InSbSe (Pm), n-type carriers; HSE06 + spin-orbit coupling; Seebeck coefficient (1e+18 cm⁻³ doping, 600 K): -465 uV/K; Seebeck coefficient (1e+19 cm⁻³ doping, 600 K): -272 uV/K; Seebeck coefficient (1e+20 cm⁻³ doping, 600 K): -126 uV/K; Seebeck coefficient (1e+21 cm⁻³ doping, 600 K): -72 uV/K
CsLiN<sub>2</sub>H<sub>4</sub>S<sub>2</sub>O<sub>6</sub> (P-1), hole-type charge carriers; r2SCAN + spin-orbit coupling (remark: The holes are so heavy that they may hop rather than move in bands, which the calculation assumes); Seebeck coefficient (1e+18 cm⁻³ doping, 600 K): 786 uV/K; Seebeck coefficient (1e+19 cm⁻³ doping, 600 K): 588 uV/K; Seebeck coefficient (1e+20 cm⁻³ doping, 600 K): 389 uV/K; Seebeck coefficient (1e+21 cm⁻³ doping, 600 K): 193 uV/K
Bi(SO<sub>3</sub>)F (P2<sub>1</sub>/m), hole-type charge carriers; r2SCAN + spin-orbit coupling; Seebeck coefficient (1e+18 cm⁻³ doping, 600 K): 745 uV/K; Seebeck coefficient (1e+19 cm⁻³ doping, 600 K): 546 uV/K; Seebeck coefficient (1e+20 cm⁻³ doping, 600 K): 348 uV/K; Seebeck coefficient (1e+21 cm⁻³ doping, 600 K): 155 uV/K
Hg(OH)F (P2<sub>1</sub>2<sub>1</sub>2<sub>1</sub>), n-type carriers; HSE06 + spin-orbit coupling; Seebeck coefficient (1e+18 cm⁻³ doping, 600 K): -505 uV/K; Seebeck coefficient (1e+19 cm⁻³ doping, 600 K): -309 uV/K; Seebeck coefficient (1e+20 cm⁻³ doping, 600 K): -132 uV/K